Simulation summary

Ba<sub>2</sub>Au (P-3m1, No. 164) by PET-OMAD-S (machine-learned potential) -> elastic tensor component C<sub>11</sub> 25.20 GPa, elastic tensor component C<sub>12</sub> 3.99 GPa, elastic tensor component C<sub>13</sub> 29.19 GPa, elastic tensor component C<sub>33</sub> 39.54 GPa, elastic tensor component C<sub>44</sub> 22.32 GPa
RaCuCmO<sub>2</sub>(BO<sub>3</sub>) (P4bm, No. 100) by r²SCAN+U -> largest sphere-integrated spin magnetic moment 6.52 μ_B, mean spin splitting ⟨ΔE<sub>s</sub>⟩ of the filled bands (topmost 1 eV) 0.010 eV, average spin splitting in the lowest 1 eV of unoccupied states 0.012 eV, energy difference E<sub>non</sub>-AM − E<sub>AM</sub> between the most stable non-altermagnetic and altermagnetic orders 0.0 meV per magnetic atom